First-principles data

Calculations on MnFeIrAl (F-43m) with r2SCAN yield an absorption of a small sphere in water (400 to 700 nm) of 11 μm²/μm³ and an absorption of a small sphere in water (700 to 1350 nm) of 5.3 μm²/μm³.